crystal; symmetry; theory; conventional cell volume [Å³]; number of formula units Z; volume per atom [Å³]
tetragonal ZrTiAg₂Si₄; P4mm; LDA; 123.6; 1; 15.45